Formula; Symmetry; Method; Sommerfeld coefficient [mJ/(mol K²)]
Zr2TcRu; Fm-3m; PBEsol with the coupling to phonons; 4.80